According to MACE-MPA-0 (machine-learned potential), Al1 Ga2 Ir2 Y2 (#8) has a unit cell volume (Z = 2) of 267.5 Å³.
At the PET-OMAD-S (machine-learned potential) level, 6H-ZnS (P63mc) shows a unit cell volume of 230.7 Å³ and a number of formula units Z of 6.
At the r2SCAN level, H3 Pt1 Sr1 (#221) shows a volume of the conventional unit cell (Z = 1) of 56.10 Å³.
According to PBEsol, Ti3ZnO (P63/mmc) has a volume of the conventional unit cell (10 atoms) of 133.0 Å³.
According to r²SCAN+rVV10, Cu2 I5 Tl2 (#12) has a cell volume V of 640.4 Å³ and a number of atoms in the cell of 18.
At the PBE level, Li2 Na2 O1 S1 (#166) shows a cell volume V (hexagonal axes, 18 atoms) of 301.6 Å³ and a volume per atom of 16.75 Å³.
According to r2SCAN, C5 Ge3 (#215) has a cell volume V of 81.40 Å³ and a number of formula units Z of 1.
According to HSE06, Ca4ZrTi3O12 (P-1) has a cell volume of 230.6 Å³ and a number of formula units Z of 1.